DFT results

Compound, Symmetry, System, Functional, Remark, Result, measured
hexagonal Pt2Si3, "P6_3/mmc, hexagonal", -, LAK, -, reflectance at 589 nm 42.63 %; refractive index at 589 nm 2.643; extinction coefficient at 589 nm 2.271; refractive index at 193 nm 1.993; extinction coefficient at 193 nm 1.809, -
rhombohedral HgO (mercuric oxide), "R3m, rhombohedral", -, r2SCAN, -, reflectance at 589 nm 21.33 %; refractive index at 589 nm 2.306; extinction coefficient at 589 nm 0.892; refractive index at 193 nm 1.863; extinction coefficient at 193 nm 0.588, "HgO (montroydite, Pnma): refractive index 2.5 (at 589 nm)"
orthorhombic Au3Ga, "Immm, orthorhombic", -, PBEsol, -, reflectance at 589 nm 70.54 %; refractive index at 589 nm 2.162; extinction coefficient at 589 nm 4.400; refractive index at 193 nm 1.306; extinction coefficient at 193 nm 1.851, -
tetragonal BF2, "P4_2/mnm, tetragonal", -, rev-vdW-DF2, -, reflectance at 589 nm 5.427 %; refractive index at 589 nm 1.336; extinction coefficient at 589 nm 0.440; refractive index at 193 nm 1.387; extinction coefficient at 193 nm 0.198, -
tetragonal Ti2Zr2O, "P4/mmm, tetragonal", "biaxial ε∥ = +1.6%, (110) plane", r2SCAN, -, reflectance at 589 nm 59.43 %; refractive index at 589 nm 3.174; extinction coefficient at 589 nm 3.724; refractive index at 193 nm 1.054; extinction coefficient at 193 nm 1.820, -
tetragonal Ga2SnBi2, "I4/mmm, tetragonal", -, MS-PBEl, -, reflectance at 589 nm 84.07 %; refractive index at 589 nm 1.967; extinction coefficient at 589 nm 6.371; refractive index at 193 nm 0.334; extinction coefficient at 193 nm 2.114, -
orthorhombic YSe2 (yttrium diselenide), "Immm, orthorhombic", -, LDA, doubtful, reflectance at 589 nm 22.51 %; refractive index at 589 nm 2.685; extinction coefficient at 589 nm 0.529, -
orthorhombic Ni2AuSn, "Amm2, orthorhombic", -, r2SCAN, -, reflectance at 589 nm 50.12 %; refractive index at 589 nm 2.430; extinction coefficient at 589 nm 2.779; refractive index at 193 nm 1.557; extinction coefficient at 193 nm 2.077, -
Mn2TaNbO8, P2, -, PBEsol, -, reflectance at 589 nm 23.55 %; refractive index at 589 nm 2.850; extinction coefficient at 589 nm 0.299; refractive index at 193 nm 1.744; extinction coefficient at 193 nm 1.514, -
orthorhombic Pd5Pt7Al4, "Amm2, orthorhombic", -, r2SCAN, -, reflectance at 589 nm 60.66 %; refractive index at 589 nm 3.567; refractive index at 193 nm 1.661; extinction coefficient at 193 nm 1.689, -
Hf2AlGa5, Cmmm, -, BEEF-vdW, -, reflectance at 589 nm 61.53 %; refractive index at 589 nm 5.527; extinction coefficient at 589 nm 3.856; refractive index at 193 nm 0.822; extinction coefficient at 193 nm 2.754, -
hexagonal SrO (strontium oxide), "P6_3/mmc, hexagonal", "biaxial ε∥ = -2%, (11-20) plane", HSE06+BSE, -, reflectance at 589 nm 12.59 %; refractive index at 589 nm 2.100, unstrained SrO (Fm-3m): refractive index 1.87 (average index)